Simulation summary

r2SCAN+U gives FeNiLa2O6 [#14] a unit cell volume (20 atoms) of 236.6 Å³.

DFT (PBEsol) gives Cd3Se2Te [#25] a unit cell volume of 360.5 Å³ and a number of atoms in the cell of 12.

r2SCAN meta-GGA predicts that In2ScAlN4 [#166] has a unit cell volume (hexagonal axes) of 270.8 Å³ and a number of atoms in the cell of 24.

r2SCAN meta-GGA gives Sr2FeTaO6 [Fm-3m] (remark: not the ground state) a unit cell volume (40 atoms) of 503.3 Å³ and a volume per atom of 12.58 Å³.

HSE06 hybrid DFT predicts that W5MoNb6 [#44] has a unit cell volume (Z = 2) of 397.4 Å³ and a volume per atom of 16.56 Å³.

vdW-DF-cx predicts that W2ZnCaO8 [#82] has a unit cell volume (Z = 2) of 283.7 Å³.

SevenNet-l3i5 (machine-learned potential) gives CoMnLa2Si2 [#115] a unit cell volume of 121.2 Å³ and a number of atoms in the cell of 6.

r2SCAN meta-GGA gives SnSr2Se5 [#18] a unit cell volume (64 atoms) of 1768 Å³.

r2SCAN meta-GGA gives MnMg2CaH8 [#164] a unit cell volume of 109.1 Å³, a number of formula units Z of 1 and a volume per atom of 9.090 Å³.

MACE-MPA-0 (machine-learned potential) predicts that TiGa2CaO6 [#146] has a unit cell volume (hexagonal axes, 30 atoms) of 332.1 Å³.

MACE-MPA-0 (machine-learned potential) predicts that Cd2ReC2 [Imm2] has a unit cell volume of 186.2 Å³ and a number of atoms in the cell of 10.

r2SCAN+rVV10 predicts that CsBiF4 [P-3m1] has a unit cell volume of 233.3 Å³ and a number of atoms in the cell of 12.

r2SCAN meta-GGA gives Ca2TiV2F18 [P-1] a unit cell volume of 323.6 Å³ and a number of formula units Z of 1.

r2SCAN meta-GGA gives Ti3C2O [#12] a unit cell volume of 240.5 Å³, a number of formula units Z of 4 and a volume per atom of 10.02 Å³.

rev-vdW-DF2 gives TiSe3 [#63] a unit cell volume of 344.3 Å³, a number of atoms in the cell of 16 and a volume per atom of 21.52 Å³.

MACE-MPA-0 (machine-learned potential) predicts that GaCd2LiS4 [#82] has a unit cell volume of 370.2 Å³ and a number of atoms in the cell of 16.